Formula & Space group & Case & Theory & Unrelaxed E_form [eV] & Change in total magnetic moment [Bohr magnetons] \\
\hline
MoNiP & P-62m & neutral Mo vacancy, Mo-rich & r²SCAN & 0.48 & 0.0 \\
TaPNCl7 & P21/c & neutral N-site vacancy (V_N), N-rich limit & r²SCAN+rVV10 & 2.87 & 1 \\